Computed values

We ran r²SCAN on BaAuSnGe2 (space group I4mm) and found that its cell volume V is 247.8 Å³ and its number of formula units Z is 2.

When Li2HfO3 (lithium metahafnate) (space group Immm) is calculated with GGA-PBEsol, the cell volume V is 116.3 Å³ and the number of atoms in the cell is 12.

We ran r²SCAN on Ca4Fe6Ni5 (space group P-62m) and found that its cell volume V (Z = 1) is 255.3 Å³ and its volume per atom is 17.02 Å³.

When CCsO4Pb (space group C2) is calculated with r²SCAN, the cell volume V is 668.4 Å³, the number of atoms in the cell is 28 and the volume per atom is 23.87 Å³.

When Ge2O5Ti2 (space group P2_1) is calculated with r2SCAN+U, the cell volume V (72 atoms) is 914.4 Å³.

When Cd4O5Zn (space group I4) is calculated with MACE-MPA-0 (machine-learned potential), the cell volume V is 258.7 Å³ and the number of formula units Z is 2.

When Ag3Pt (space group Pm-3m) is calculated with vdW-DF2, the cell volume V is 76.87 Å³, the number of formula units Z is 1 and the volume per atom is 19.22 Å³.

When C2Cl4N3Sb (space group Cmcm) is calculated with r2SCAN+D3(BJ), the cell volume V is 817.5 Å³ and the number of atoms in the cell is 40.

When Nb2Ni2O9Sr (space group Aea2) is calculated with PBE+U, the cell volume V is 834.4 Å³, the number of formula units Z is 4 and the volume per atom is 14.90 Å³.

When V6WMo (space group P4/mmm) is calculated with GGA-PBEsol, the cell volume V is 108.3 Å³, the number of formula units Z is 1 and the volume per atom is 13.54 Å³.

We ran EAM (force field) on Mg3Pd6Ag2Au (space group C2/m) (remark: doubtful: it relaxed to a cell whose proportions differ from the given one's by over 8%) and found that its cell volume V is 399.5 Å³ and its number of atoms in the cell is 24.

When fluorite-type tin(IV) oxide is calculated with LDA, the cell volume V is 126.8 Å³ and the number of formula units Z is 4.

We ran optB88-vdW on HNSr (space group I4mm) and found that its cell volume V is 87.29 Å³ and its number of atoms in the cell is 6.

We ran MACE-MPA-0 (machine-learned potential) on HfN4TiZr2 (space group C2) and found that its cell volume V (32 atoms) is 368.8 Å³.

We ran PBE+D3(BJ) on 3R-WSe2 (space group R3m) and found that its cell volume V (hexagonal axes) is 179.0 Å³, its number of atoms in the cell is 9 and its volume per atom is 19.88 Å³.

We ran AM05 on Pb2SSe (space group R-3m) and found that its cell volume V (hexagonal axes) is 332.8 Å³ and its number of atoms in the cell is 12.

We ran r²SCAN on Ag5Al4 (space group I4/mmm) and found that its cell volume V is 295.2 Å³ and its number of atoms in the cell is 18.

When GeN (space group P2_1/m) is calculated with r²SCAN, the cell volume V (Z = 40) is 1094 Å³ and the volume per atom is 13.68 Å³.

We ran LDA on tetragonal strontium titanium trioxide (space group I4/mcm) and found that its cell volume V (Z = 4) is 230.1 Å³ and its volume per atom is 11.50 Å³.

We ran GGA-PBEsol on LiGaSe2 (lithium gallium diselenide) (space group I-42d) and found that its cell volume V is 368.1 Å³ and its number of formula units Z is 4.

We ran HISS on ReNi2 (space group Cmcm) and found that its cell volume V (12 atoms) is 137.9 Å³.

When As4Ba8H2O (space group I4/mmm) is calculated with GGA-PBEsol, the cell volume V (30 atoms) is 891.5 Å³ and the volume per atom is 29.72 Å³.

When Bi4CdSe7 (space group P21/m) is calculated with r2SCAN+rVV10, the cell volume V is 671.8 Å³ and the number of atoms in the cell is 24.

We ran r²SCAN on Au3CuTi4 (space group P4mm) and found that its cell volume V is 129.6 Å³ and its number of atoms in the cell is 8.